Computed values

SrCaNH (space group Imma) / DFT (r2SCAN) / volume of the unit cell: 575.1 Å³ / number of atoms in the cell: 32 / volume per atom: 17.97 Å³
Sb₂Se₂Te (space group R3̄m) / r2SCAN+D4 / volume of the unit cell (hexagonal axes): 437.4 Å³ / number of formula units Z: 3
cubic perovskite rubidium calcium hydride / DFT (PBEsol) / volume of the unit cell: 89.35 Å³ / number of formula units Z: 1
BaO₈Te₃ (space group C2/c) / hybrid DFT (HSE06) / volume of the unit cell: 774.2 Å³ / number of formula units Z: 4
GaMn₂Si (space group Cmmm) / DFT (PBEsol) / volume of the unit cell: 95.29 Å³ / number of atoms in the cell: 8 / volume per atom: 11.91 Å³
vanadia (V₂O₅) (space group Cc) / r2SCAN+rVV10 / volume of the unit cell (Z = 4): 358.4 Å³ / volume per atom: 12.80 Å³
Co₄NiPt (space group P6̄m2) / MACE-MPA-0 (machine-learned potential) / volume of the unit cell (Z = 1): 72.11 Å³
Nb₂PdSi₂ (space group C2/m) / DFT (r2SCAN) / volume of the unit cell (Z = 4): 307.4 Å³ / volume per atom: 15.37 Å³
MoSeTe (space group P6̄m2) / rev-vdW-DF2 / volume of the unit cell: 137.8 Å³ / number of atoms in the cell: 6
gold trifluoride (AuF₃) (space group C2/m) / PET-OMat-S+D3(BJ) (machine-learned potential) / volume of the unit cell: 261.9 Å³ / number of atoms in the cell: 16
AlAsGa₃N₂P (space group Pm) / DFT-LDA / volume of the unit cell (8 atoms): 124.2 Å³ / volume per atom: 15.53 Å³
bilayer Ruddlesden–Popper La-327 (space group Cmcm) / PBE+U / volume of the unit cell: 621.6 Å³ / number of formula units Z: 4
Co₂Ir₃Ti₃ (space group P6̄2m) / DFT (PBEsol) / volume of the unit cell: 107.6 Å³ / number of atoms in the cell: 8 / volume per atom: 13.45 Å³
ordered Sn₀.₅Ge₀.₅O₂ (space group Pnc2) / DFT (PBEsol) / volume of the unit cell: 127.2 Å³ / number of atoms in the cell: 12
Sb₃SiZr₂ (space group P2₁/m) / DFT (r2SCAN) / volume of the unit cell (Z = 2): 269.6 Å³
barium carbonate (BaCO₃) (space group Ama2) / DFT (r2SCAN) / volume of the unit cell (20 atoms): 320.3 Å³